DFT results

compound, space group, system, method, remark, result
ordered Hf₀.₅Ti₀.₅Zn, Fm-3m, "neutral Zn vacancy, 32-atom supercell", WC, -, electronic density of states near the Fermi level (within about 0.4 eV) 0.764 states/eV per atom
TiPtSe3Te, Cm, -, r2SCAN+D3(BJ), "doubtful: the average over energy may be far from the value at the Fermi level itself, and can even change the other way", electronic density of states near the Fermi level (within about 0.4 eV) 0.235 states/eV per atom
YAlSi₂, P-3m1, "neutral Si vacancy (3-fold site), 32-atom supercell", WC, doubtful, electronic density of states near the Fermi level (within about 0.4 eV) 0.262 states/eV per atom
Ti₈CoNi₃, C2/m, -, r2SCAN, "doubtful: a missing or small moment may come from starting with too little spin, or none", electronic density of states near the Fermi level (within about 0.4 eV) 0.838 states/eV per atom; enthalpy of mixing ΔH_mix from the I4/mmm end members Ti₂Co and Ti₂Ni 16.32 meV/atom
ordered TaW₀.₈Mo₀.₂, P4/mmm, "Hf substituting for Ta (site 3 of 3), 1 out of 20", r2SCAN, -, electronic density of states near the Fermi level (within about 0.4 eV) 0.779 states/eV per atom
Ag₃Br₂Cl₂, P-1, "I substituting for Br, 1 out of 10", HSE12s, -, electronic density of states near the Fermi level (within about 0.4 eV) 0.268 states/eV per atom
TiV₅W₂, I4/mmm, "Sc substituting for Ti, 1 out of 4", PBEsol, -, electronic density of states near the Fermi level (within about 0.4 eV) 1.388 states/eV per atom
ordered Ca₂Ta₀.₅Nb₀.₅P₃, C2, -, LDA, -, electronic density of states near the Fermi level (within about 0.4 eV) 0.185 states/eV per atom
La₄In₃, R-3, -, HISS, -, electronic density of states near the Fermi level (within about 0.4 eV) 0.776 states/eV per atom
TiFe₂Al, Fm-3m, -, mTASK, doubtful, electronic density of states near the Fermi level (within about 0.4 eV) 0.770 states/eV per atom; degree of spin polarisation around E_F -49.80 %; maximum spin magnetic moment on a single atom 2.466 Bohr magnetons
Sc3Ir3Ge2Si, P31m, "neutral Sc-on-Ir antisite, 27-atom cell", r2SCAN, -, electronic density of states near the Fermi level (within about 0.4 eV) 0.268 states/eV per atom
ZrSc, Pbcm, "(2,2) superlattice", PBEsol, -, electronic density of states near the Fermi level (within about 0.4 eV) 1.274 states/eV per atom
SrPtPd₂As, C2/m, "Y substituting for Sr, 1 out of 6", HSEsol, -, electronic density of states near the Fermi level (within about 0.4 eV) 0.335 states/eV per atom
Ru3NiAl6, Amm2, "neutral Ru vacancy (next to 9 Al, 1 Ni and 4 Ru), 30-atom cell", HSE06, -, electronic density of states near the Fermi level (within about 0.4 eV) 0.270 states/eV per atom
YZrTiNi₉, R3m, -, r2SCAN, -, electronic density of states near the Fermi level (within about 0.4 eV) 1.026 states/eV per atom
BaIrRhP2, I-4m2, "neutral Ba vacancy, 25-atom cell", r2SCAN+SOC, -, electronic density of states near the Fermi level (within about 0.4 eV) 0.480 states/eV per atom